Within r²SCAN+U+rVV10, Mn(NH₂SO₃)₂·4H₂O (space group P2₁/c, #14) is found to have a distance between the nearest hydrogen and oxygen atoms of 0.97 Å, a distance between the nearest nitrogen and hydrogen atoms of 1.02 Å, a distance between the nearest sulfur and oxygen atoms of 1.45 Å and a distance between the nearest manganese and oxygen atoms of 2.15 Å.
Within DFT (r2SCAN), L21 Pd₂TiAl is found to have a distance between the nearest palladium and aluminum atoms of 2.69 Å and a distance between the nearest palladium and titanium atoms of 2.69 Å.
Within DFT (r2SCAN), Li₅ReO₅ (space group C2/m, #12) is found to have a distance between the nearest lithium and oxygen atoms of 1.93 Å and a distance between the nearest rhenium and oxygen atoms of 1.95 Å.
Within r²SCAN+rVV10, C₁₆H₈F₆O₆S₂ (space group P1̄, #2) is found to have a distance between the nearest carbon and hydrogen atoms of 1.08 Å, a distance between the nearest carbon and fluorine atoms of 1.33 Å, a shortest C–C distance of 1.36 Å, a distance between the nearest carbon and oxygen atoms of 1.42 Å and a distance between the nearest oxygen and sulfur atoms of 1.42 Å.
NaMnPaN₃ (space group C2/m, #12) was studied in DFT (r2SCAN), where its distance between the nearest manganese and nitrogen atoms equals 1.90 Å, its distance between the nearest protactinium and nitrogen atoms equals 2.29 Å and its distance between the nearest sodium and nitrogen atoms equals 2.53 Å.
Within DFT (r2SCAN), SrIrF₆ (space group Fm3̄m, #225) is found to have a distance between the nearest iridium and fluorine atoms of 1.94 Å and a distance between the nearest strontium and fluorine atoms of 2.40 Å.
Li₂PaTe₃ (space group C2/m, #12) was studied in r²SCAN+rVV10, where its distance between the nearest lithium and tellurium atoms equals 2.99 Å and its distance between the nearest protactinium and tellurium atoms equals 3.08 Å.
Within DFT (r2SCAN), Na₃PuO₄(O₂) (space group P2₁/c, #14) is found to have a shortest O–O distance of 1.46 Å, a distance between the nearest plutonium and oxygen atoms of 1.86 Å and a distance between the nearest sodium and oxygen atoms of 2.32 Å.
TiV₂P (space group Cmcm, #63) was studied in DFT (r2SCAN), where its distance between the nearest vanadium and phosphorus atoms equals 2.36 Å and its distance between the nearest titanium and phosphorus atoms equals 2.53 Å.
Within DFT (r2SCAN), Ti₃Nb₂In (space group P4/mmm, #123) is found to have a distance between the nearest titanium and niobium atoms of 2.80 Å and a distance between the nearest titanium and indium atoms of 2.97 Å.
Within DFT (r2SCAN), LiBaRu₂O₈ (space group C2/m, #12) is found to have a distance between the nearest ruthenium and oxygen atoms of 1.71 Å, a distance between the nearest lithium and oxygen atoms of 2.02 Å and a distance between the nearest barium and oxygen atoms of 2.70 Å.
Within DFT (r2SCAN), Cu₂Au₃Zn₃ (space group P6̄2m, #189) is found to have a distance between the nearest copper and zinc atoms of 2.53 Å and a distance between the nearest gold and zinc atoms of 2.67 Å.
Within DFT (r2SCAN), YAgOTe (space group P4/nmm) is found to have a distance between the nearest yttrium and oxygen atoms of 2.28 Å, a shortest Ag–Ag distance of 2.86 Å and a distance between the nearest silver and tellurium atoms of 2.91 Å.
Within DFT (r2SCAN), HfTiMnIr (space group F4̄3m, #216) is found to have a distance between the nearest hafnium and iridium atoms of 2.71 Å, a distance between the nearest hafnium and manganese atoms of 2.71 Å and a distance between the nearest titanium and manganese atoms of 2.71 Å.
Within DFT (r2SCAN), Ag₂Au₃Sn₂ (space group P1̄, #2) is found to have a shortest Au–Au distance of 2.83 Å, a shortest Ag–Ag distance of 2.85 Å and a distance between the nearest gold and tin atoms of 2.85 Å.
Within DFT (r2SCAN), MgZr8 (space group I4/mmm) is found to have a shortest Zr–Zr distance of 3.12 Å and a distance between the nearest magnesium and zirconium atoms of 3.20 Å.